DFT results

Compound & Symmetry & System & Functional & Remark & Result & measured \\
\hline
ZnTe (zinc telluride) & P6_3mc & - & AK13 & - & relative permittivity ε_r (electronic contribution, averaged over directions) 6.977; zero-frequency electronic refractive index (directional average) 2.641 & ZnTe (zincblende, F-43m): electronic permittivity = 7.3, refractive index = 3.06 (single crystal, at 589 nm, 298 K) \\
Al3GaN2P2 & Pm & ε_[001] = +1.5%, uniaxial & PBEsol on HSE06 bands with spin–orbit coupling & - & electron mobility averaged over all directions at 300 K 873.7 cm² V⁻¹ s⁻¹; electron mobility parallel to the applied stress at 300 K 855.0 cm² V⁻¹ s⁻¹; mean electron mobility transverse to the applied stress at 300 K 883.1 cm² V⁻¹ s⁻¹; direction-averaged hole drift mobility at 300 K 128.5 cm² V⁻¹ s⁻¹; μ_p (∥ stress, 300 K) 11.47 cm² V⁻¹ s⁻¹; average hole mobility perpendicular to the stress at 300 K 187.0 cm² V⁻¹ s⁻¹ & - \\
Pr2O2Te (praseodymium oxytelluride) & I4/mmm & - & r2SCAN & - & highest LO frequency of the IR-active modes 532 cm⁻¹ & - \\
SmO2H2Cl & Pnma & - & r2SCAN & - & second-order elastic constant C44 50.8 GPa; second-order elastic constant C55 12.0 GPa; second-order elastic constant C66 33.5 GPa & - \\
BiCuSr & P6_3/mmc & (11-20)-oriented surface, 4.6-Å-thick slab & HSE12 & - & computed energy band gap 1.5 eV & - \\
Ca4As2N & I4/mmm & - & r2SCAN & - & nearest-neighbour Ca–N distance 2.32 angstrom; nearest-neighbour Ca–As distance 2.98 angstrom & - \\
MnCoSn4 & I4/m & - & r2SCAN & - & mass density 8.06 g/cm3; energy relative to competing phases 136 meV per atom; cohesive energy E_c 3.43 eV atom⁻¹; total DOS at the Fermi energy 0.22 per eV per atom & - \\
TaPt3 in contact with ZnO(10-10) & - & - & r²SCAN with HSE06 band edges & this method failed its lab check & φ_Bn -0.16 eV; φ_Bp 2.66 eV & - \\